GGA-PBEsol predicts that SrRu2As2 (I4/mmm) has a bulk modulus of 81 GPa.

r2SCAN+rVV10 gives tetragonal Rb$_{2}$TeI$_{6}$ (P4/mnc, tetragonal) an average partial charge on rubidium by Bader partitioning of 0.85 e, an average partial charge on tellurium by Bader partitioning of 0.90 e and an average partial charge on iodine by Bader partitioning of -0.43 e.

r²SCAN gives NiPtCu6 (P4/mmm) a Ni 3d electron count per atom (filled states) of 9.0, a Ni 3d-band center vs. E$_{F}$ (occupied states) of -1.20 eV, a Pt 5d electron count per atom (filled states) of 9.3, a Pt 5d-band center vs. E$_{F}$ (occupied states) of -3.20 eV, a Cu 3d electron count per atom (filled states) of 9.8 and a Cu 3d-band center vs. E$_{F}$ (occupied states) of -2.66 eV.

r2SCAN+rVV10 gives HfSe$_{2}$ (0001) (P$\bar{3}$m1) on BaTe$_{2}$ (112) (I4/mcm) an ideal work of separation of 0.35 J m⁻², a minimum distance across the interface d$_{min}$ of 3.34 Å and an interface dipole potential of 0.89 eV.

HSE06 + spin-orbit coupling predicts that n-type carriers in SrB$_{2}$S$_{4}$ (P2$_{1}$/c, monoclinic) has a Seebeck coefficient at 600 K and a carrier concentration of 1e+18 cm⁻³ of -703 μV/K, a Seebeck coefficient at 600 K and a carrier concentration of 1e+19 cm⁻³ of -505 μV/K, a Seebeck coefficient at 600 K and a carrier concentration of 1e+20 cm⁻³ of -308 μV/K and a Seebeck coefficient at 600 K and a carrier concentration of 1e+21 cm⁻³ of -125 μV/K.

r²SCAN predicts that La3Ni2Cu2Ge2Si2 (Immm) has an interband ε$_{2}$ at 3 eV of 11 and an interband ε$_{2}$ at 5 eV of 8.8.

r²SCAN predicts that Gd2Si4CN6 (P21/c) has a V/N of 11.8 Å^3/atom.

r²SCAN predicts that CeGdO$_{2}$S (P3m1, trigonal) has an electron effective mass of 4.20 m0.

r²SCAN predicts that IrSi$_{2}$ (Fm$\bar{3}$m, cubic) has a plasma energy ħω_p of 6.54 eV, a r.m.s. Fermi speed of 8.88 ×10⁵ m/s and a ρλ of 10.6 ×10⁻¹⁶ Ω m².

r²SCAN gives SrPb2UO8 (Cmmm) a valence-band separation E$_{v1}$ − E$_{v2}$ of 0.01 eV.

r²SCAN gives Na$_{2}$AuZn$_{3}$ (R$\bar{3}$m, rhombohedral) a bulk resistivity times mean free path along the axis where the product is largest of 11.4 ×10⁻¹⁶ Ω m².

r2SCAN+rVV10 gives Pt$_{2}$Si (101) (I4/mmm) on NiGe (101) (Pnma) an ideal work of separation of 2.73 J m⁻², a minimum distance across the interface d$_{min}$ of 2.42 Å and a Φ(Pt$_{2}$Si) − Φ(NiGe) of 0.15 eV.

r2SCAN+rVV10 gives NaGeVSe$_{3}$ (P2$_{1}$/m, monoclinic) a saturation magnetisation μ_0M_s of 0.17 T.

r2SCAN+rVV10 gives RbCaBr3 (Pnma) a bulk modulus of 23 GPa.

r²SCAN predicts that B₄CuPd₁₂ (Im3̄, #204) has a 450 nm reflectance of 46 %, a 550 nm reflectance of 57 %, a 633 nm reflectance of 57 % and a 650 nm reflectance of 57 %.

r2SCAN+rVV10 gives CoRuSe$_{2}$ (P$\bar{4}$m2, tetragonal) a plasma energy ħω_p of 3.36 eV, a r.m.s. Fermi speed of 4.78 ×10⁵ m/s, a ρλ of 21.2 ×10⁻¹⁶ Ω m², a lowest free-carrier plasma energy of 1.23 eV, a largest principal value of ω$_{p}$ of 4.02 eV and a product of bulk resistivity and mean free path (ρ$_{0λ}$) along the optimal axis of 14.8 ×10⁻¹⁶ Ω m².